Calculated properties

Calculations on Pt3Sn(111) on NaF(001) (rock salt structure) with r2SCAN+rVV10 with HSE06 band edges yield a barrier height Φ<sub>Bn</sub> of 4.19 eV.
With r2SCAN with HSE06 band edges, we obtain for a Ni<sub>2</sub>Si/diamond(111) Schottky junction (remark: this method failed its lab check) a barrier height Φ<sub>Bn</sub> of 4.45 eV and a barrier height Φ<sub>Bp</sub> of 0.84 eV.
Calculations on the Nb<sub>0.6</sub>Zr<sub>0.4</sub>O<sub>2.3</sub>/GaN interface with r2SCAN with hybrid band edges (remark: a learned potential made the glass; this method failed a lab check: barrier for electrons) yield a conduction band discontinuity (insulator relative to the semiconductor) of 0.714 eV.
Calculations on ZrSiSe/1L-phosphorene with r2SCAN+rVV10 with HSE06 band edges (remark: this method failed a lab check: a barrier's change between two contacts, against spectra) yield a barrier height Φ<sub>Bn</sub> of 0.950 eV and a barrier height Φ<sub>Bp</sub> of 0.567 eV.
Calculations on NiSi2 on 3C-SiC(110) with r2SCAN with HSE06 band edges (remark: this method failed its lab check) yield a barrier height Φ<sub>Bn</sub> of 0.36 eV and a barrier height Φ<sub>Bp</sub> of 1.86 eV. In experiments on NiSi2 on SiC (6H), the Schottky barrier for electrons is 0.4 eV (300 K, n-type, I-V).
Calculations on TiN(001) on ZrO2-ended BaZrO3(001) (cubic perovskite structure) with r2SCAN+rVV10 with HSE06 band edges yield a barrier height Φ<sub>Bn</sub> of 0.926 eV.
With r2SCAN+rVV10 with HSE06 band edges, we obtain for Pt(111) in contact with pseudobrookite-type Ta<sub>3</sub>N<sub>5</sub>(011) a barrier height Φ<sub>Bn</sub> of 0.62 eV.
Calculations on Zn(0001) in contact with TiO2-terminated cubic perovskite-type SrTiO<sub>3</sub>(001) with r2SCAN+rVV10 with HSE06 band edges yield a barrier height Φ<sub>Bn</sub> of 0.25 eV.
With r2SCAN with hybrid band edges, we obtain for the Al<sub>2</sub>Be<sub>2</sub>O<sub>5</sub>/4H-SiC interface (remark: a learned potential made the glass; this method failed a lab check: barrier for electrons) a conduction band discontinuity (insulator relative to the semiconductor) of 1.451 eV.
With r2SCAN with HSE06 band edges, we obtain for a ZrVSi/diamond(001) Schottky junction (remark: this method failed its lab check) a barrier height Φ<sub>Bn</sub> of 4.00 eV and a barrier height Φ<sub>Bp</sub> of 1.30 eV.
Calculations on a TaN/InAlAs<sub>2</sub>(001) Schottky junction with r2SCAN with HSE06 band edges (remark: this method failed a lab check: a barrier's change between two contacts on one III–V crystal; this method failed a lab check: a barrier's change between two nitrides or other such compounds on Si or Ge) yield a barrier height Φ<sub>Bn</sub> of 0.858 eV and a barrier height Φ<sub>Bp</sub> of 0.502 eV.
With r2SCAN+rVV10 with HSE06 band edges, we obtain for Immm V<sub>3</sub>B<sub>4</sub>(110)/P4<sub>2</sub>/mnm ZnSb<sub>2</sub>O<sub>6</sub>(100) (remark: this method failed a lab check: a barrier's change between two metals on one substrate) a barrier height Φ<sub>Bn</sub> of -0.382 eV and a barrier height Φ<sub>Bp</sub> of 3.19 eV.
With r2SCAN with HSE06 band edges, we obtain for TiN on α-Ga2O3(11-20) (remark: this method failed its lab check) a barrier height Φ<sub>Bn</sub> of 0.40 eV and a barrier height Φ<sub>Bp</sub> of 4.23 eV. Measurements on TiN on Ga2O3 (β) find a Schottky barrier for electrons of 0.98 eV (3e+17 carriers per cm³, n-type, TiN by ALD at 350 C, ideality factor 1.09, I-V).
With r2SCAN+rVV10 with HSE06 band edges, we obtain for Im-3m Fe(100)/R-3m CuCrO<sub>2</sub>(1-102) (remark: this method failed a lab check: a barrier's change between two metals on one substrate) a barrier height Φ<sub>Bn</sub> of 1.23 eV and a barrier height Φ<sub>Bp</sub> of 2.03 eV.
Calculations on R-3c LaCuO3(01-12) on I-4 Cu2ZnSnSe4(100) with r2SCAN+rVV10 with HSE06 band edges (remark: this method failed a lab check: a barrier's change between two metals on one substrate) yield a barrier height Φ<sub>Bn</sub> of 0.316 eV and a barrier height Φ<sub>Bp</sub> of 0.447 eV.
With r2SCAN+rVV10 with HSE06 band edges, we obtain for P6/mmm VB2(10-11) on Pnma MoO3(100) (remark: this method failed a lab check: a barrier's change between two metals on one substrate) a barrier height Φ<sub>Bn</sub> of 0.23 eV and a barrier height Φ<sub>Bp</sub> of 2.98 eV.
Calculations on a HfRu/InGaAs<sub>2</sub>(001) Schottky junction with r2SCAN with HSE06 band edges (remark: this method failed its lab check) yield a barrier height Φ<sub>Bn</sub> of 0.00 eV and a barrier height Φ<sub>Bp</sub> of 0.52 eV.
Calculations on the ZrO<sub>2</sub>/GaN interface with r2SCAN with hybrid band edges (remark: a learned potential made the glass; this method failed a lab check: barrier for electrons) yield a conduction band discontinuity (insulator relative to the semiconductor) of 1.145 eV. When the interface of GaN with ZrO2 is measured, the conduction band offset is 1.2 eV (ZrO2's edge is the higher, film, ZrO2 by atomic layer deposition, XPS).
Calculations on a ScPd/H-terminated diamond(111) Schottky junction with r2SCAN with HSE06 band edges (remark: this method failed its lab check) yield a barrier height Φ<sub>Bn</sub> of 4.30 eV and a barrier height Φ<sub>Bp</sub> of 1.00 eV.
Calculations on an Yb<sub>3</sub>Si<sub>5</sub>/In<sub>2</sub>AsP(110) Schottky junction with r2SCAN with HSE06 band edges (remark: this method failed a lab check: a barrier's change between two contacts on one III–V crystal; this method failed a lab check: a barrier's change between two nitrides or other such compounds on Si or Ge) yield a barrier height Φ<sub>Bn</sub> of -0.13 eV and a barrier height Φ<sub>Bp</sub> of 0.88 eV.
With r2SCAN+rVV10 with HSE06 band edges, we obtain for Fd-3m LaPt<sub>2</sub>(110)/F-43m AlP(110) (remark: this method failed a lab check: a barrier's change between two metals on one substrate) a barrier height Φ<sub>Bn</sub> of 0.77 eV and a barrier height Φ<sub>Bp</sub> of 1.49 eV.
Calculations on YRh on H-terminated diamond(001) with r2SCAN with HSE06 band edges (remark: this method failed its lab check) yield a barrier height Φ<sub>Bn</sub> of 3.64 eV and a barrier height Φ<sub>Bp</sub> of 1.66 eV.
Calculations on H as an interstitial at the interface of Er3Si5(0001) on Si(111) (1.3×10¹⁴ per cm²) with r2SCAN (remark: an idealized interface; this method failed its lab check) yield a barrier height for electrons (Φ<sub>B</sub>,n) of 0.09 eV and a hole Schottky barrier height of 0.69 eV.
With r2SCAN+rVV10 with HSE06 band edges, we obtain for Pm-3m ScPd<sub>3</sub>(110)/F-43m InSb(110) (remark: this method failed a lab check: a barrier's change between two metals on one substrate) a barrier height Φ<sub>Bn</sub> of -0.06 eV.
With r2SCAN with HSE06 band edges, we obtain for a Nb<sub>5</sub>Si<sub>3</sub>/Si(111) Schottky junction, with interfacial Se (remark: this method failed its lab check) a barrier height Φ<sub>Bn</sub> of 0.31 eV and a barrier height Φ<sub>Bp</sub> of 0.81 eV.
With r2SCAN+rVV10 with HSE06 band edges, we obtain for Pm-3m LuPd(100)/R3c LiTaO<sub>3</sub>(11-20) (remark: this method failed a lab check: a barrier's change between two metals on one substrate) a barrier height Φ<sub>Bn</sub> of 0.538 eV and a barrier height Φ<sub>Bp</sub> of 4.71 eV.
Calculations on a Ba/SiGe(110) Schottky junction with r2SCAN with HSE06 band edges yield a barrier height Φ<sub>Bn</sub> of 0.644 eV and a barrier height Φ<sub>Bp</sub> of 0.390 eV.
Calculations on a TiOs/β-Ga<sub>2</sub>O<sub>3</sub>(010) Schottky junction with r2SCAN with HSE06 band edges (remark: this method failed its lab check) yield a barrier height Φ<sub>Bn</sub> of 0.02 eV and a barrier height Φ<sub>Bp</sub> of 4.17 eV.
With r2SCAN with HSE06 band edges, we obtain for an YGa<sub>2</sub>/diamond(111) Schottky junction (remark: this method failed its lab check) a barrier height Φ<sub>Bn</sub> of 3.68 eV and a barrier height Φ<sub>Bp</sub> of 1.62 eV.
With r2SCAN+rVV10 with HSE06 band edges, we obtain for Pnma PtSi(100)/F-43m InAs(110) (remark: this method failed a lab check: a barrier's change between two metals on one substrate) a barrier height Φ<sub>Bn</sub> of -0.20 eV and a barrier height Φ<sub>Bp</sub> of 0.49 eV.
Calculations on Fm-3m Ir(100)/Fm-3m MgO(100) with r2SCAN+rVV10 with HSE06 band edges (remark: this method failed a lab check: a barrier's change between two metals on one substrate) yield a barrier height Φ<sub>Bn</sub> of 3.97 eV and a barrier height Φ<sub>Bp</sub> of 2.72 eV.
With r2SCAN+rVV10 with HSE06 band edges, we obtain for P4/nmm HfSiS(001)/I-42m Cu<sub>2</sub>HgGeS<sub>4</sub>(001) (remark: this method failed a lab check: a barrier's change between two metals on one substrate) a barrier height Φ<sub>Bn</sub> of 0.60 eV and a barrier height Φ<sub>Bp</sub> of 0.48 eV.